Computed values

| compound | space group | system | method | remark | result | measured |
|---|---|---|---|---|---|---|
| triclinic Bi2B9S9 | P-1 | - | r2SCAN+rVV10 | - | bulk modulus 44 GPa | - |
| SnSb4Te7 | P-3m1 | - | r2SCAN+rVV10 | without LO-TO splitting | highest zone-center phonon frequency 170 cm-1 | - |
| CaSc2Ga6 | P6/mmm | - | r²SCAN | - | electrons per atom (filled shells, Sc 3d) 1.9; band centre from the Fermi level (filled shells, Sc 3d) -1.77 eV; electrons per atom (filled shells, Ga 4s) 1.0; band centre from the Fermi level (filled shells, Ga 4s) -7.33 eV; electrons per atom (filled shells, Ga 4p) 2.4; band centre from the Fermi level (filled shells, Ga 4p) -3.33 eV | - |
| monoclinic strontium metaniobate | - | hydrogen in an interstitial position | r2SCAN with HSE06 band edges | further charges may be stable | transition level above valence band (+1/0) 4.08 eV; transition level below conduction band (+1/0) 0.45 eV | - |
| cubic NiFeZr8Ru7Te8 | F-43m | - | HSE | - | computed band gap with spin-orbit coupling 1.05 eV | - |
| HfSiO4 | I41/amd | P on Si's site next to P on Si's site | r²SCAN | some electrons of P_Si–P_Si(-4) may be the host's own; P_Si–P_Si(-4) may not be converged; some electrons of P_Si–P_Si(-6) may be the host's own; P_Si–P_Si(-6) may not be converged; the host may rearrange around P_Si–P_Si(-6) | transition level above valence band (-4/-6) 5.91 eV | - |
| monoclinic Sc20Si12C | P2/m | - | r²SCAN | - | resistivity times mean free path along worst axis 53.7 ×10⁻¹⁶ Ω m² | - |
| trigonal Ag7Au3Sn | P3m1 | - | r²SCAN | - | resistivity times mean free path along worst axis 18.6 ×10⁻¹⁶ Ω m² | - |
| double perovskite LiLa2OsO6 | - | (010) face, terminated by O over O | r²SCAN | - | surface energy 1.22 J/m2 | - |
| monoclinic RaNp(PO4)2 | C2/c | - | r2SCAN+U | - | formation energy -3.13 eV/atom | - |
| cubic PaBe13 | Fm-3c | - | r²SCAN | - | electrons per atom (filled shells, Pa 6d) 3.1; band centre from the Fermi level (filled shells, Pa 6d) -2.96 eV; electrons per atom (filled shells, Pa 5f) 1.4; band centre from the Fermi level (filled shells, Pa 5f) -1.17 eV | - |
| monoclinic Ca6Sb2AsP | P21/c | substitutional carbon impurity at the arsenic site, in the growth that favours it most | r2SCAN+rVV10 with HSE06 band edges | - | formation energy with Fermi level at valence band top (charge +1) 2.42 eV; formation energy with Fermi level at valence band top (charge 0) 2.61 eV; formation energy with Fermi level at valence band top (charge -1) 3.41 eV | - |
| magnetite (Fe3O4) | Fd-3m | - | r2SCAN0 | - | spin moment of Fe 4.07 μB | ordered moment 3.82 μB (single crystal, for Fe, 298 K, A (tetrahedral) site, 1.2% Ti, room temperature uncertain) |
| tetragonal CaLaRu2Sn2 | P4mm | - | r²SCAN | - | lattice constant a 4.592 Å; lattice constant c 6.978 Å; density 6.982 g/cm³; mean distance to the nearest neighbour 2.818 Å | - |
| LBO (lithium triborate) | - | - | r²SCAN | signs depend on the cell's orientation | second-harmonic coefficient (d32) -0.87 pm/V; second-harmonic coefficient (d31) 0.67 pm/V; second-harmonic coefficient (d33) 0.08 pm/V | - |
| triclinic CuFeF5 | P-1 | - | r2SCAN+U | has imaginary modes; without LO-TO splitting | highest zone-center phonon frequency 590 cm-1 | - |
| Ba3LaIr2O9 | P63/mmc | - | HSE | - | computed band gap 0.00 eV | - |
| Li8Mn3Si4O15 | C2 | - | r2SCAN+U | - | computed band gap 3.51 eV | - |
| orthorhombic Y2Pd2Sn | Immm | - | r²SCAN | - | bulk modulus 99 GPa | - |
| hexagonal (OF3)(PF6) | P63 | - | the Bethe-Salpeter equation for an X-ray absorption spectrum (on r2SCAN's bands) | - | cross-section at the first peak of the O K edge by the Bethe-Salpeter equation 18.46 Mb | - |
| C36 TiCo2 | P63/mmc | - | r²SCAN | - | resistivity times mean free path along worst axis 18.7 ×10⁻¹⁶ Ω m²; spin polarisation of current 43 % | - |
| rhombohedral lanthanum oxychloride | R-3m | - | r²SCAN | - | density 4.49 g/cm³; energy above competing phases 108 meV/atom; cohesive energy 6.09 eV/atom | LaOCl (PbFCl type, P4/nmm): density 5.41 g/cm³ (X-ray density from lattice constants, X-ray diffraction) |
| cubic La6Mg23Sb | Fm-3m | neutral magnesium monovacancy, site 32f at 0.12 0.12 0.12, Mg-rich | r²SCAN | - | unrelaxed formation energy 1.29 eV | - |
| huntite-type thulium aluminum borate | - | - | r²SCAN | - | isochoric specific heat at 298 K 0.596 J/(g K) | - |